Calculated properties

According to DFT (r2SCAN), an isolated Ag solute atom in rhombohedral HfZr3N4 (hafnium zirconium nitride) [R-3m] has a ΔH_sol(Ag) of 1.83 eV, an enthalpy of solution of Ag at saturation of 1.83 eV and a ΔV per Ag atom of 3.6 Å³.
According to r²SCAN-L, monoclinic Hf2WS2Se4 [Cm] has a near-Fermi-level density of states (DOS, window half-width ≈ 0.2 eV) of 0.499 states/eV per atom.
According to DFT (r2SCAN), ScCuAu4 [P4/mmm] has a bare intraband plasma frequency ħω_p of 5.80 eV, a minimum unscreened ħω_p over polarizations of 5.64 eV, a plasmonic quality factor −ε_1/ε_2 at 633 nm of 0.23, an absorptance averaged over the solar spectrum in the opaque limit of 39 %, a visible light transmittance of a 10 nm film of 32 % and a width of the photon-energy range with hyperbolic dispersion of 0.00 eV.
At the DFT (r2SCAN) level, hexagonal HfCrSi (hafnium chromium silicide) [P-62m] shows an orbital-resolved DOS at E_F for Hf 5d (eV⁻¹ per Hf atom) of 0.29, an orbital-resolved DOS at E_F for Cr 3d (eV⁻¹ per Cr atom) of 0.56 and an orbital-resolved DOS at E_F for Si 3p (eV⁻¹ per Si atom) of 0.085.
At the r²SCAN+rVV10 level, orthorhombic GeTeSe [Pmm2] shows a V_zz(Se) of -43.1 ×10²¹ V/m² and a Se quadrupolar asymmetry parameter η_Q of 0.29.
At the DFT (r2SCAN) level, the (110) surface plane of tetragonal TaMo2Si6 (tantalum molybdenum silicide) [I4/mmm] shows a surface energy of 2.27 J/m^2.
According to DFT (r2SCAN), Hf2ZrAgN [P4/mmm] has an imaginary part of the interband dielectric function at 3 eV of 16 and an imaginary part of the interband dielectric function at 5 eV of 5.3.
According to r²SCAN+rVV10, trigonal RbHgPaCl6 (rubidium mercury protactinium chloride) [P-31c] has a distance between the nearest protactinium and chlorine atoms of 2.55 angstrom, a distance between the nearest rubidium and chlorine atoms of 3.40 angstrom and a distance between the nearest mercury and chlorine atoms of 3.41 angstrom.
At the DFT (r2SCAN) level, rhombohedral Co4ZnGe2 (cobalt zinc germanide) [R-3m] shows a V_zz(Zn) of 0.24 ×10²¹ V/m², a Zn quadrupolar asymmetry parameter η_Q of 0.94, a size of the Zn NMR quadrupolar coupling C_Q of 0.721 MHz, a highest pure quadrupole resonance frequency of zinc of 0.193 MHz, a V_zz(Ge) of 1.32 ×10²¹ V/m² and a Ge quadrupolar asymmetry parameter η_Q of 0.37.
According to SevenNet-l3i5 (machine-learned potential), monoclinic Hf2TiO6 (hafnium titanium oxide) [C2/m] has an isotropic aggregate V_S of 2.840 km s⁻¹ and a Debye temperature from elastic constants of 395.3 K.
At the r²SCAN+rVV10 level, hexagonal Nb3VTe6 (niobium vanadium telluride) [P6_322] shows a compression modulus of 66 GPa.
At the DFT (r2SCAN) level, hexagonal ScPdGe (scandium palladium germanide) [P-62m] shows an intermediate principal plasma energy normalized to the largest of 0.65, a flat-surface solar absorptance of 50 %, a visible light transmittance of a film 10 nm thick of 30 %, a plasmonic quality factor −ε_1/ε_2 at 633 nm of 0.00, a reflectivity R(λ = 633 nm) of 49 % and a reflectance contrast between polarisations at 633 nm of 6 points.
According to MN12-SX, HfSe3 [Cmcm] has a computed minimum direct band gap of 1.387 eV.
At the DFT (r2SCAN) level, tetragonal ZnAlBS4 [I-4] (for T = 600 K) shows a single-grain lattice thermal conductivity κ_l (a axis, 100 nm grain) of 3.1 W m⁻¹ K⁻¹, an intragranular κ_lat along the b axis (grain size 100 nm) of 3.1 W m⁻¹ K⁻¹ and an intragrain lattice thermal conductivity along c for a grain size of 100 nm of 3.8 W m⁻¹ K⁻¹.
At the DFT (PBEsol) level, tetragonal CaZnAsF [P4/nmm] shows a cell volume per atom of 17.0 Å^3/atom.
Experimentally, CdS (hexagonal, P63mc) has a shear modulus of 15 GPa (polycrystal, 293 K), a Young's modulus of 42 GPa (polycrystal, 293 K) and a Poisson's ratio of 0.38 (polycrystal, 293 K). Experimentally, CdS (wurtzite, P63mc) has a density of 4.84 g/cm³ and a bulk modulus of 62 GPa (298 K). According to r²SCAN+rVV10, hexagonal CdS (cadmium sulfide) [P6_3mc] has a modulus of rigidity (G) of 16.0 GPa, a tensile modulus of 44.4 GPa, a Poisson's ratio σ of 0.38, a density of 4.79 g/cc, a K of 63.0 GPa and an A_U of 0.22.